intermetallic Na₂HgPb (Fm3̄m); r2SCAN+rVV10; volume of the conventional unit cell 399.8 Å³; number of atoms in the cell 16
ZnCdTe2 (P-4m2); PBEsol+D3(BJ)+U; volume of the conventional unit cell (4 atoms) 118.7 Å³
intermetallic Hf₃Co₈Zn (R3m); r2SCAN meta-GGA; volume of the conventional unit cell (hexagonal axes) 475.6 Å³; number of atoms in the cell 36; volume per atom 13.21 Å³
damiaoite (PtIn₂); LAK; volume of the conventional unit cell 278.9 Å³; number of formula units Z 4
AcBr₂Cl (Cmcm); r2SCAN+rVV10; volume of the conventional unit cell (Z = 4) 504.0 Å³
InAl₅P₅Sb (Cm); MACE-MPA-0 (machine-learned potential); volume of the conventional unit cell 550.0 Å³; number of formula units Z 2; volume per atom 22.91 Å³
VMn₂Ge (vanadium manganese germanide) (P4/mmm); DFT (PBEsol); volume of the conventional unit cell (4 atoms) 46.30 Å³
lead zirconate titanate 50/50 (I4mm); LAK; volume of the conventional unit cell 281.6 Å³; number of atoms in the cell 20; volume per atom 14.08 Å³
Li₄SiGeS₆ (Cm); N12; volume of the conventional unit cell 459.8 Å³; number of atoms in the cell 24
intermetallic HfNbRuZn (I4/mmm); OFR2; volume of the conventional unit cell (Z = 4) 261.3 Å³
C₁₂H₁₆Cl₂AuN₄O₈ (P1̄); r2SCAN+D3(BJ); volume of the conventional unit cell 418.5 Å³; number of formula units Z 1; volume per atom 9.733 Å³
GeBi₃GaTe₇ (P3m1); rVV10; volume of the conventional unit cell 398.5 Å³; number of formula units Z 1
intermetallic VNi₂Ag (P4/mmm); HSE06 hybrid DFT; volume of the conventional unit cell 51.05 Å³; number of atoms in the cell 4
hafnium(III) nitride (P6₃/mmc); DFT (PBE); volume of the conventional unit cell (4 atoms) 46.46 Å³; volume per atom 11.62 Å³
intermetallic SrCaAuBi (F4̄3m); rSCAN; volume of the conventional unit cell (16 atoms) 473.3 Å³; volume per atom 29.58 Å³
CuCrSnS₄ (copper chromium tin sulfide) (Imma); DFT (PBE); volume of the conventional unit cell (Z = 4) 537.6 Å³; volume per atom 19.20 Å³
MgHgCoWO6 (P1); r2SCAN+U; volume of the conventional unit cell (20 atoms) 267.6 Å³
Si5C7 (P1); SCAN; volume of the conventional unit cell 110.5 Å³; number of formula units Z 1
C₈H₁₈F₆O₆P₂S₂ (R3̄m); r2SCAN+rVV10; volume of the conventional unit cell (hexagonal axes, 126 atoms) 1242 Å³
SrLaAsTe (P4/mmm); DFT (PBE); volume of the conventional unit cell 133.3 Å³; number of atoms in the cell 4
Ga₅AlN₆ (gallium aluminum nitride) (P3m1); r2SCAN+D4; volume of the conventional unit cell (Z = 1) 133.2 Å³
B2 lead monoselenide; r2SCAN+rVV10; volume of the conventional unit cell (2 atoms) 52.28 Å³; volume per atom 26.14 Å³
C14 TaMn₂; RPBE; volume of the conventional unit cell (12 atoms) 160.9 Å³
high-temperature clinoenstatite (magnesium metasilicate) (C2/c); r2SCAN meta-GGA; volume of the conventional unit cell 430.4 Å³; number of formula units Z 8
LiBaAs (lithium barium arsenide) (P6̄m2); r2SCAN+rVV10; volume of the conventional unit cell (3 atoms) 80.40 Å³
Ba₂IrPtBr (barium iridium platinum bromide) (P6̄m2); DFT-LDA; volume of the conventional unit cell (5 atoms) 144.1 Å³; volume per atom 28.83 Å³
Eu₂Sn₃Ge₄ (europium tin germanide) (Cmce); PBE+U; volume of the conventional unit cell 931.0 Å³; number of formula units Z 4
ZnWF6 (R-3); r2SCAN+rVV10; volume of the conventional unit cell (hexagonal axes) 296.7 Å³; number of formula units Z 3; volume per atom 12.36 Å³
Cd₃ZnTe₄ (cadmium zinc telluride) (Cm); DFT-LDA; volume of the conventional unit cell 513.1 Å³; number of formula units Z 2; volume per atom 32.07 Å³
Y₂InGaS₆ (yttrium indium gallium sulfide) (P6̄m2); DFT-LDA; volume of the conventional unit cell 226.9 Å³; number of formula units Z 1
ScGeTe₄ (Cmc2₁); r2SCAN+rVV10; volume of the conventional unit cell (24 atoms) 715.9 Å³; volume per atom 29.83 Å³
CsLiPdH₂ (cesium lithium palladium hydride) (I4mm); r2SCAN meta-GGA; volume of the conventional unit cell 198.0 Å³; number of atoms in the cell 10